DFT results

r2SCAN predicts that Ir2CuZn3 (space group Cmmm, #65) has an E_hull of 12 meV atom⁻¹, a cohesive energy Ec of 3.98 eV per atom, an electronic density of states at the Fermi level N(EF) of 0.16 per eV per atom, a bare Sommerfeld coefficient of 2.22 mJ/(mol K²), a density ρ of 13.45 g/cm³ and a formation energy E_f calculated with spin–orbit coupling (SOC) of -0.207 eV per atom. r2SCAN gives ZrMnSi (space group Pnma, #62) a constant-volume heat capacity at 50 K of 9.9 J/(mol K), a constant-volume heat capacity at 100 K of 34.2 J/(mol K), a constant-volume heat capacity at 200 K of 58.5 J/(mol K), a constant-volume heat capacity at 298 K of 66.6 J/(mol K), a constant-volume heat capacity at 600 K of 72.6 J/(mol K) and a constant-volume heat capacity at 1000 K of 74.1 J/(mol K). r2SCAN gives SrCa2Mg (space group P4mm, #99) an E_hull of 32 meV atom⁻¹, a cohesive energy Ec of 1.94 eV per atom, an electronic density of states at the Fermi level N(EF) of 1.05 per eV per atom, a bare Sommerfeld coefficient of 9.88 mJ/(mol K²) and a density ρ of 1.98 g/cm³. r2SCAN predicts that Co3InGe2 (space group P6/mmm) has an E_hull of 12 meV atom⁻¹, a cohesive energy Ec of 4.12 eV per atom, an electronic density of states at the Fermi level N(EF) of 0.33 per eV per atom, a bare Sommerfeld coefficient of 4.62 mJ/(mol K²) and a density ρ of 8.25 g/cm³. PBEsol+DMFT predicts that ZrNbGe2 (space group P-6m2, #187) (under 5 GPa) has an electronic specific-heat coefficient γ of 5.232 mJ/(mol K²). r2SCAN predicts that YFe4Si2 (space group Pnnm, #58) has an E_hull of 31 meV atom⁻¹, a cohesive energy Ec of 4.98 eV per atom, an electronic density of states at the Fermi level N(EF) of 0.42 per eV per atom, a bare Sommerfeld coefficient of 6.86 mJ/(mol K²) and a density ρ of 6.14 g/cm³. r2SCAN gives Ca2HfRh5Si2 (space group P4/mbm, #127) an E_hull of 30 meV atom⁻¹, a cohesive energy Ec of 5.59 eV per atom, an electronic density of states at the Fermi level N(EF) of 0.27 per eV per atom, a bare Sommerfeld coefficient of 6.4 mJ/(mol K²), a density ρ of 8.31 g/cm³ and a formation energy E_f calculated with spin–orbit coupling (SOC) of -0.886 eV per atom. r2SCAN predicts that Ti2GeSi (space group P21/m) has an isobaric heat capacity at room temperature of 89.6 J/(mol K), a gravimetric heat capacity (T = 300 K) of 0.457 J/g·K and an electronic heat capacity of 0.8 J/(mol K). r2SCAN predicts that Mn5Ge3 (space group P63/mcm, #193) has a 50 K vibrational entropy of 17.6 J/(mol K), a 100 K vibrational entropy of 72.0 J/(mol K), a 200 K vibrational entropy of 173.6 J/(mol K), a 298 K vibrational entropy of 244.8 J/(mol K), a 600 K vibrational entropy of 379.2 J/(mol K) and a 1000 K vibrational entropy of 480.0 J/(mol K). r2SCAN gives Zr6Fe2N (space group P21/c) an E_hull of 100 meV atom⁻¹, a cohesive energy Ec of 5.79 eV per atom, an electronic density of states at the Fermi level N(EF) of 0.69 per eV per atom, a bare Sommerfeld coefficient of 14.58 mJ/(mol K²) and a density ρ of 6.79 g/cm³. r2SCAN predicts that O3-NaScO2 (space group R-3m, #166) has a 50 K vibrational entropy of 1.6 J/(mol K), a 100 K vibrational entropy of 12.0 J/(mol K), a 200 K vibrational entropy of 43.6 J/(mol K), a 298 K vibrational entropy of 72.4 J/(mol K), a 600 K vibrational entropy of 134.0 J/(mol K) and a 1000 K vibrational entropy of 183.2 J/(mol K). r2SCAN gives Hf3ZrN3 (space group I-43m, #217) an E_hull of 68 meV atom⁻¹, a cohesive energy Ec of 7.24 eV per atom, an electronic density of states at the Fermi level N(EF) of 0.45 per eV per atom, a bare Sommerfeld coefficient of 7.42 mJ/(mol K²), a density ρ of 11.86 g/cm³ and a formation energy E_f calculated with spin–orbit coupling (SOC) of -1.642 eV per atom. PBEsol+DMFT predicts that Ag2Co3 (space group I4/mmm, #139) has an electronic specific-heat coefficient γ of 100.40 mJ/(mol K²). PET-OMAD-S (machine-learned potential) gives hexagonal MoP a minimum optical phonon frequency ω_min at the Γ point (imaginary modes negative) of 394.6 cm^-1, a linear CTE α_avg (300 K) of 6.389 ×10⁻⁶ K⁻¹, an α⊥c(300 K) of 8.633 ×10⁻⁶ K⁻¹, a c-axis coefficient of thermal expansion (CTE) at room temperature of 1.900 ×10⁻⁶ K⁻¹, a thermodynamic Grüneisen parameter γth at room temperature of 1.621 and a heat capacity at constant pressure (300 K) of 42.66 J/(mol K). r2SCAN+rVV10 gives SrCaTe4 (space group P4/nbm) a 50 K vibrational entropy of 48.6 J/(mol K), a 100 K vibrational entropy of 119.4 J/(mol K), a 200 K vibrational entropy of 212.4 J/(mol K), a 298 K vibrational entropy of 270.0 J/(mol K), a 600 K vibrational entropy of 373.2 J/(mol K) and a 1000 K vibrational entropy of 449.4 J/(mol K). r2SCAN gives BaPd2Au10 (space group Fmmm, #69) an E_hull of 25 meV atom⁻¹, a cohesive energy Ec of 3.67 eV per atom, an electronic density of states at the Fermi level N(EF) of 0.29 per eV per atom, a bare Sommerfeld coefficient of 9.0 mJ/(mol K²), a density ρ of 15.4 g/cm³ and a formation energy E_f calculated with spin–orbit coupling (SOC) of -0.248 eV per atom.